Calculated properties

tetragonal HfNbTiZn in P4mm by HSE06 → conventional cell volume (4 atoms) 72.05 Å³, volume per atom 18.01 Å³
rhombohedral InSTi2 in R3m by r²SCAN → conventional cell volume (hexagonal axes, 12 atoms) 212.2 Å³
monoclinic Al7Co2Mn2 in C2/m by r²SCAN → conventional cell volume 299.2 Å³, number of formula units Z 2, volume per atom 13.60 Å³
monoclinic AlBrS in C2/m by r²SCAN+D3(BJ) → conventional cell volume (Z = 4) 311.4 Å³